First-principles data

With DFT (r2SCAN), we obtain for Sr2PdSi (Amm2) a free-carrier plasma frequency of 2.90 eV, a v_F,rms of 4.18 ×10⁵ m/s, an electrical resistivity times electron MFP of 28.1 ×10⁻¹⁶ Ω m², a ħω_p,min of 1.30 eV, a maximum Drude plasma frequency of 4.54 eV and a ρλ product along the best axis of 13.5 ×10⁻¹⁶ Ω m².
With DFT (r2SCAN), we obtain for Al2Au3CuZr2 (P3m1, no. 156) a free-carrier plasma frequency of 3.23 eV, a v_F,rms of 3.71 ×10⁵ m/s, an electrical resistivity times electron MFP of 19.4 ×10⁻¹⁶ Ω m², a ħω_p,min of 2.44 eV, a maximum Drude plasma frequency of 3.56 eV and a ρλ product along the best axis of 18.2 ×10⁻¹⁶ Ω m².
Calculations on Nb8PdSb4Si2 (I-42m, no. 121) with DFT (r2SCAN) yield a free-carrier plasma frequency of 3.05 eV, a v_F,rms of 3.61 ×10⁵ m/s, an electrical resistivity times electron MFP of 20.4 ×10⁻¹⁶ Ω m², a ħω_p,min of 2.91 eV, a maximum Drude plasma frequency of 3.12 eV and a ρλ product along the best axis of 20.1 ×10⁻¹⁶ Ω m².
Calculations on BaGa2GeZn (Imm2, no. 44) with DFT (r2SCAN) yield a free-carrier plasma frequency of 3.40 eV, a v_F,rms of 6.87 ×10⁵ m/s, an electrical resistivity times electron MFP of 31.4 ×10⁻¹⁶ Ω m², a ħω_p,min of 2.69 eV, a maximum Drude plasma frequency of 3.97 eV and a ρλ product along the best axis of 24.0 ×10⁻¹⁶ Ω m².
With DFT (r2SCAN), we obtain for C2ScTi (P63/mmc, no. 194) a free-carrier plasma frequency of 3.85 eV, a v_F,rms of 4.49 ×10⁵ m/s, an electrical resistivity times electron MFP of 15.1 ×10⁻¹⁶ Ω m², a ħω_p,min of 3.51 eV, a maximum Drude plasma frequency of 4.46 eV and a ρλ product along the best axis of 11.3 ×10⁻¹⁶ Ω m².
With DFT (r2SCAN), we obtain for AlGa2Sr8 (C2/m, no. 12) a free-carrier plasma frequency of 1.22 eV, a v_F,rms of 2.75 ×10⁵ m/s, an electrical resistivity times electron MFP of 99.0 ×10⁻¹⁶ Ω m², a ħω_p,min of 0.85 eV, a maximum Drude plasma frequency of 1.48 eV and a ρλ product along the best axis of 67.7 ×10⁻¹⁶ Ω m².
With DFT (r2SCAN), we obtain for Mo3Ti4Zn (Pmmm, no. 47) a free-carrier plasma frequency of 4.81 eV, a v_F,rms of 3.60 ×10⁵ m/s, an electrical resistivity times electron MFP of 8.40 ×10⁻¹⁶ Ω m², a ħω_p,min of 3.31 eV, a maximum Drude plasma frequency of 6.33 eV and a ρλ product along the best axis of 4.95 ×10⁻¹⁶ Ω m².
With DFT (r2SCAN), we obtain for FeMn3N3 (P63/mmc, no. 194) a free-carrier plasma frequency of 1.55 eV, a v_F,rms of 1.83 ×10⁵ m/s, an electrical resistivity times electron MFP of 40.5 ×10⁻¹⁶ Ω m², a ħω_p,min of 1.46 eV, a maximum Drude plasma frequency of 1.71 eV and a ρλ product along the best axis of 39.9 ×10⁻¹⁶ Ω m².
Calculations on CaIn2Bi2 (I4/mmm) with r2SCAN+rVV10 yield a free-carrier plasma frequency of 5.50 eV, a v_F,rms of 9.51 ×10⁵ m/s, an electrical resistivity times electron MFP of 16.0 ×10⁻¹⁶ Ω m², a ħω_p,min of 4.93 eV, a maximum Drude plasma frequency of 5.77 eV and a ρλ product along the best axis of 14.2 ×10⁻¹⁶ Ω m².
With DFT (r2SCAN), we obtain for Ag2Au3In (Pmmn) a free-carrier plasma frequency of 7.01 eV, a v_F,rms of 11.3 ×10⁵ m/s, an electrical resistivity times electron MFP of 11.8 ×10⁻¹⁶ Ω m², a ħω_p,min of 5.73 eV, a maximum Drude plasma frequency of 8.21 eV and a ρλ product along the best axis of 8.92 ×10⁻¹⁶ Ω m².
With DFT (r2SCAN), we obtain for ZrZn3 (Pmmn) a free-carrier plasma frequency of 4.74 eV, a v_F,rms of 5.12 ×10⁵ m/s, an electrical resistivity times electron MFP of 11.6 ×10⁻¹⁶ Ω m², a ħω_p,min of 3.73 eV, a maximum Drude plasma frequency of 5.48 eV and a ρλ product along the best axis of 8.31 ×10⁻¹⁶ Ω m².
With DFT (r2SCAN), we obtain for Ca5LaTl6 (Cmmm, no. 65) a free-carrier plasma frequency of 4.75 eV, a v_F,rms of 7.15 ×10⁵ m/s, an electrical resistivity times electron MFP of 16.4 ×10⁻¹⁶ Ω m², a ħω_p,min of 3.92 eV, a maximum Drude plasma frequency of 5.23 eV and a ρλ product along the best axis of 13.9 ×10⁻¹⁶ Ω m².
Calculations on Ni5AlSb (P4/mmm) with DFT (r2SCAN) yield a free-carrier plasma frequency of 2.82 eV, a v_F,rms of 3.42 ×10⁵ m/s, an electrical resistivity times electron MFP of 24.6 ×10⁻¹⁶ Ω m², a ħω_p,min of 2.64 eV, a maximum Drude plasma frequency of 3.16 eV and a ρλ product along the best axis of 22.4 ×10⁻¹⁶ Ω m².
Calculations on MnTe6Ti2 (P-3m1, no. 164) with r2SCAN+rVV10 yield a free-carrier plasma frequency of 2.71 eV, a v_F,rms of 3.89 ×10⁵ m/s, an electrical resistivity times electron MFP of 29.2 ×10⁻¹⁶ Ω m², a ħω_p,min of 1.67 eV, a maximum Drude plasma frequency of 3.10 eV and a ρλ product along the best axis of 21.8 ×10⁻¹⁶ Ω m².
With DFT (r2SCAN), we obtain for Pd5SrTe2 (Immm, no. 71) a free-carrier plasma frequency of 3.25 eV, a v_F,rms of 3.94 ×10⁵ m/s, an electrical resistivity times electron MFP of 19.8 ×10⁻¹⁶ Ω m², a ħω_p,min of 2.84 eV, a maximum Drude plasma frequency of 3.83 eV and a ρλ product along the best axis of 14.4 ×10⁻¹⁶ Ω m².
With DFT (r2SCAN), we obtain for AlNi9Ta2 (P4/mmm, no. 123) a free-carrier plasma frequency of 2.16 eV, a v_F,rms of 1.81 ×10⁵ m/s, an electrical resistivity times electron MFP of 22.2 ×10⁻¹⁶ Ω m², a ħω_p,min of 1.54 eV, a maximum Drude plasma frequency of 2.41 eV and a ρλ product along the best axis of 17.6 ×10⁻¹⁶ Ω m².
With DFT (r2SCAN), we obtain for Hf3Mn8Al (Cm) a free-carrier plasma frequency of 1.57 eV, a v_F,rms of 1.44 ×10⁵ m/s, an electrical resistivity times electron MFP of 31.4 ×10⁻¹⁶ Ω m², a ħω_p,min of 1.33 eV, a maximum Drude plasma frequency of 1.92 eV and a ρλ product along the best axis of 23.1 ×10⁻¹⁶ Ω m².
With DFT (r2SCAN), we obtain for Y2PdGa7 (P4mm) a free-carrier plasma frequency of 3.24 eV, a v_F,rms of 5.72 ×10⁵ m/s, an electrical resistivity times electron MFP of 29.7 ×10⁻¹⁶ Ω m², a ħω_p,min of 1.97 eV, a maximum Drude plasma frequency of 3.72 eV and a ρλ product along the best axis of 23.5 ×10⁻¹⁶ Ω m².
Calculations on IrPt3S8 (R-3m, no. 166) with r2SCAN+rVV10 yield a free-carrier plasma frequency of 1.85 eV, a v_F,rms of 2.39 ×10⁵ m/s, an electrical resistivity times electron MFP of 37.5 ×10⁻¹⁶ Ω m², a ħω_p,min of 1.46 eV, a maximum Drude plasma frequency of 2.02 eV and a ρλ product along the best axis of 32.5 ×10⁻¹⁶ Ω m².
Calculations on O5PPdSr (C2/c, no. 15) with DFT (r2SCAN) yield a free-carrier plasma frequency of 1.72 eV, a v_F,rms of 2.17 ×10⁵ m/s, an electrical resistivity times electron MFP of 48.5 ×10⁻¹⁶ Ω m², a ħω_p,min of 0.30 eV, a maximum Drude plasma frequency of 2.93 eV and a ρλ product along the best axis of 18.2 ×10⁻¹⁶ Ω m².
With DFT (r2SCAN), we obtain for Fe3Ni12Si (P4/mmm, no. 123) a free-carrier plasma frequency of 4.48 eV, a v_F,rms of 3.65 ×10⁵ m/s, an electrical resistivity times electron MFP of 12.4 ×10⁻¹⁶ Ω m², a ħω_p,min of 4.06 eV, a maximum Drude plasma frequency of 4.68 eV and a ρλ product along the best axis of 11.2 ×10⁻¹⁶ Ω m².
With DFT (r2SCAN), we obtain for Ag4GaMg5 (P4/mmm, no. 123) a free-carrier plasma frequency of 7.46 eV, a v_F,rms of 11.9 ×10⁵ m/s, an electrical resistivity times electron MFP of 11.1 ×10⁻¹⁶ Ω m², a ħω_p,min of 7.09 eV, a maximum Drude plasma frequency of 7.63 eV and a ρλ product along the best axis of 10.5 ×10⁻¹⁶ Ω m².
With DFT (r2SCAN), we obtain for S2SrY (R-3m, no. 166) a free-carrier plasma frequency of 4.46 eV, a v_F,rms of 7.14 ×10⁵ m/s, an electrical resistivity times electron MFP of 18.3 ×10⁻¹⁶ Ω m², a ħω_p,min of 3.92 eV, a maximum Drude plasma frequency of 4.70 eV and a ρλ product along the best axis of 16.7 ×10⁻¹⁶ Ω m².
With DFT (r2SCAN), we obtain for La4Rh3Zn (Pmm2, no. 25) a free-carrier plasma frequency of 3.44 eV, a v_F,rms of 4.03 ×10⁵ m/s, an electrical resistivity times electron MFP of 17.6 ×10⁻¹⁶ Ω m², a ħω_p,min of 3.18 eV, a maximum Drude plasma frequency of 3.78 eV and a ρλ product along the best axis of 15.2 ×10⁻¹⁶ Ω m².